DFT results

a-Si0.67B0.21H0.12 (mass density 2.285 g cm⁻³) | r²SCAN+rVV10 (remark: a learned potential made the glass; this method failed its lab check; its conductivities tend to be low) | Allen-Feldman thermal conductivity at 300 K 0.681 W/(m K) | thermal diffusivity at 300 K 0.367 mm²/s
La3PuO8 (#63) | r²SCAN | volume 14.8 Å³ per atom
GdCoH3 (#63) | r²SCAN | net magnetic moment 0.00 μB per atom
magnesium silicide (#225), Nb_Mg center, 3.85% Nb | PBEsol+DMFT | largest lasting moment of a d shell in the paramagnet 1.208 μB | largest instantaneous moment of a d shell 2.085 μB
Sr2MoO5 (#1) | r²SCAN | spontaneous polarisation 15.5 μC/cm² | switching barrier upper bound 17.8 meV/atom | polar well depth upper bound -0.4 meV/atom | ideal switching field upper bound 41.6 MV/cm | non-polar reference's energy above the crystal -0.4 meV/atom
ScZrBi(001) slab (#129), 7.9 Å film | HSE | work function 2.71 eV
Ba3LaV3O12(010) slab (#8) | band alignment in G0W0 (on r²SCAN's bands) | surface ionisation energy by G0W0 at the most stable face 7.99 eV | surface electron affinity by G0W0 at the most stable face 2.16 eV
Cs2NaInF6 (#225) | r²SCAN | energy above hull 0.0 meV/atom | cohesive energy 4.03 eV/atom | density 4.90 g/cm³ [experiment: density = 4.87 g/cm³ (K2NaCrF6 type, X-ray density)]
orthorhombic SiAs2 (Pbam), electrons | HSE06+SOC | highest power factor over relaxation time (300 K) 15 ×10¹⁰ W/(m K² s) | highest power factor over relaxation time (600 K) 44 ×10¹⁰ W/(m K² s) | highest power factor over relaxation time (900 K) 73 ×10¹⁰ W/(m K² s)
orthorhombic dysprosium aluminate | a thermal average over PBEsol's bands (fitted to HSE06's) | electrons' conductivity mass on HSE06's bands 1.670 mₑ | holes' conductivity mass on HSE06's bands 2.202 mₑ
a-ZnO-Al2O3-WO3-MgO (molar ratio 70.8:12.4:11.2:5.6) | r²SCAN+rVV10 (remark: a learned potential made the glass) | electronic dielectric constant 3.76 | static dielectric constant 13.3
Ni5B2(30-1) slab (#15), no spin | GGA-PBEsol | work function 5.05 eV